Calculated properties

Crystal & Space group & Method & Result \\
\hline
Mo2NiO7 & P2/c, #13 & r²SCAN+U+rVV10 & unit cell volume (40 atoms) 445.6 Å³ \\
C7H4Ag2O6S & C2/c, #15 & r²SCAN+rVV10 & unit cell volume 1682 Å³; number of formula units Z 8 \\